Simulation summary

With r2SCAN, we obtain for Ca3Tl in Fm-3m an elastic constant (C11) of 31.6 GPa, an elastic constant (C12) of 20.1 GPa and an elastic constant (C44) of 21.9 GPa. With r2SCAN, we obtain for Ba2AgO2F in R-3m an elastic constant (C11) of 79.9 GPa, an elastic constant (C12) of 50.2 GPa, an elastic constant (C13) of 39.6 GPa, an elastic constant (C33) of 52.3 GPa, an elastic constant (C44) of 11.9 GPa and an elastic constant (C14) of 0.6 GPa. With r2SCAN, we obtain for YAu2ZnGa2 in P-3m1 an elastic constant (C11) of 172 GPa, an elastic constant (C12) of 110 GPa, an elastic constant (C13) of 66.6 GPa, an elastic constant (C33) of 118 GPa, an elastic constant (C44) of 10.7 GPa and an elastic constant (C14) of 4.2 GPa. With r2SCAN, we obtain for SrMgZnSn2 in P4/nmm an elastic constant (C11) of 77.8 GPa, an elastic constant (C12) of 38.4 GPa, an elastic constant (C13) of 24.9 GPa, an elastic constant (C33) of 104 GPa, an elastic constant (C44) of 33.7 GPa and an elastic constant (C66) of 25.8 GPa. Calculations on Ba3Ag2Au4 in C2/m with r2SCAN yield an elastic constant (C46) of 2.4 GPa. Calculations on Zr2RhGa3 in Cm with r2SCAN yield an elastic constant (C46) of 7.1 GPa. With r2SCAN, we obtain for InAl4S7 in Pmn2_1 an elastic constant (C11) of 49.9 GPa, an elastic constant (C12) of 13.1 GPa, an elastic constant (C13) of 6.1 GPa, an elastic constant (C22) of 47.4 GPa, an elastic constant (C23) of 3.7 GPa and an elastic constant (C33) of 66.2 GPa. With r2SCAN, we obtain for Zn3Al2SeS5 in R3 an elastic constant (C15) of -0.6 GPa. Calculations on ZnMoO4 in P21/c with r2SCAN yield an elastic constant (C46) of -1.3 GPa. With r2SCAN, we obtain for Zr2RuPd in P4/mmm an elastic constant (C11) of 244 GPa, an elastic constant (C12) of 121 GPa, an elastic constant (C13) of 143 GPa, an elastic constant (C33) of 208 GPa, an elastic constant (C44) of 45.3 GPa and an elastic constant (C66) of 41.4 GPa. Calculations on LaFe2SiN in Cmcm with r2SCAN yield an elastic constant (C44) of 82.5 GPa, an elastic constant (C55) of 103 GPa and an elastic constant (C66) of 85.8 GPa. Calculations on MgPdSi in P2_1/c with r2SCAN yield an elastic constant (C11) of 164 GPa, an elastic constant (C12) of 69.8 GPa, an elastic constant (C13) of 83.7 GPa, an elastic constant (C22) of 133 GPa, an elastic constant (C23) of 90.6 GPa and an elastic constant (C33) of 138 GPa. With r2SCAN, we obtain for Sc3Pt2Sn3 in P-62m an elastic constant (C11) of 174 GPa, an elastic constant (C12) of 83.2 GPa, an elastic constant (C13) of 77.1 GPa, an elastic constant (C33) of 121 GPa and an elastic constant (C44) of 62.8 GPa. With r2SCAN, we obtain for Gd3Y13O24 in P1 an elastic constant (C11) of 241 GPa, an elastic constant (C12) of 99.7 GPa, an elastic constant (C13) of 99.8 GPa, an elastic constant (C22) of 238 GPa, an elastic constant (C23) of 105 GPa and an elastic constant (C33) of 238 GPa. With r2SCAN, we obtain for HfPdAu in I4mm an elastic constant (C11) of 223 GPa, an elastic constant (C12) of 169 GPa, an elastic constant (C13) of 126 GPa, an elastic constant (C33) of 309 GPa, an elastic constant (C44) of 71.3 GPa and an elastic constant (C66) of 119 GPa. Calculations on Pd8CuSi2 in C2/m with r2SCAN yield an elastic constant (C44) of 70.6 GPa, an elastic constant (C55) of 27.4 GPa, an elastic constant (C66) of 61.8 GPa, an elastic constant (C15) of -16.4 GPa, an elastic constant (C25) of 6.1 GPa and an elastic constant (C35) of -2.2 GPa.